Calculated properties

[r²SCAN] TaLu2LaO7 (space group No. 63): cell volume (Z = 4) = 589.8 Å³, volume per atom = 13.40 Å³
[r²SCAN] Te-I: cell volume (3 atoms) = 108.0 Å³, volume per atom = 36.02 Å³
[r²SCAN] Nb3La5N10 (space group No. 99): cell volume (Z = 1) = 277.6 Å³
[r²SCAN+rVV10] cubic perovskite RbGeI3: cell volume = 200.0 Å³, number of atoms in the cell = 5
[AM05] PbSbO2Cl (space group No. 63): cell volume = 376.2 Å³, number of formula units Z = 4, volume per atom = 18.81 Å³
[PET-OMAD-S (machine-learned potential)] HfSiS (space group P4/nmm): cell volume (Z = 2) = 97.25 Å³
[MACE-MPA-0 (machine-learned potential)] CoMoAs2 (space group P63/mmc): cell volume (Z = 2) = 120.8 Å³
[PET-OMat-S (machine-learned potential)] FeCo (space group No. 166): cell volume (hexagonal axes, Z = 3) = 68.87 Å³
[PBEsol] PtRu2 (space group No. 189): cell volume = 83.20 Å³, number of formula units Z = 2
[r²SCAN] RuSr2KO5 (space group No. 71): cell volume (Z = 2) = 271.4 Å³
[PBE] V4CrN5 (space group No. 38): cell volume (20 atoms) = 169.6 Å³, volume per atom = 8.480 Å³
[rev-vdW-DF2] PbSTe (space group P63mc): cell volume = 172.6 Å³, number of atoms in the cell = 6
[PBE] Hg5ZnS6 (space group No. 6): cell volume (Z = 1) = 307.7 Å³, volume per atom = 25.64 Å³
[MS-PBEl] Ru (space group No. 225): cell volume (4 atoms) = 54.03 Å³
[r²SCAN] Li3Ca4NbSi4 (space group P-43m): cell volume = 286.8 Å³, number of formula units Z = 1
[r²SCAN+rVV10] WNi2Ta4Cu13S20 (space group No. 111): cell volume = 792.8 Å³, number of formula units Z = 1
[r²SCAN+rVV10] CsAs4O6F (space group No. 12): cell volume = 422.9 Å³, number of atoms in the cell = 24
[PBEsol] Sc4PAsSb2 (space group No. 74): cell volume = 693.4 Å³, number of formula units Z = 4, volume per atom = 21.67 Å³
[PBEsol] VInO4 (space group No. 88): cell volume = 262.1 Å³, number of atoms in the cell = 24
[r²SCAN] zinc-blende InN: cell volume = 124.9 Å³, number of formula units Z = 4, volume per atom = 15.62 Å³
[PBE] Sn2Ge2C (space group No. 8): cell volume = 452.1 Å³, number of formula units Z = 4
[r²SCAN] Cs2TlSbF6 (space group Fm-3m): cell volume (Z = 4) = 906.8 Å³
[rigid-ion Morse (force field)] GeTi2O6 (space group No. 5) (remark: doubtful): cell volume = 332.5 Å³, number of atoms in the cell = 18, volume per atom = 18.47 Å³
[PBEsol] Hf2TeSe (space group Pc): cell volume = 166.8 Å³, number of formula units Z = 2, volume per atom = 20.86 Å³